[r²SCAN] BaZr2F10 (space group C2/c): electron density-of-states effective mass = 6.1 m_0, NC (300 K) = 3.8e+20 cm⁻³, energy separation to the next conduction band = 0.02 eV, effective mass of a hole (m*h) = 30 m_0, DOS effective mass m*_DOS (holes) = 20 m_0, hole effective density of states (Nv) at room temperature = 2.3e+21 cm⁻³
[r2SCAN+rVV10] CsRbYb2P2 (space group P4mm): electron density-of-states effective mass = 0.54 m_0, NC (300 K) = 9.8e+18 cm⁻³, energy separation to the next conduction band = 0.23 eV, energy offset between the first and second valence bands = 0.00 eV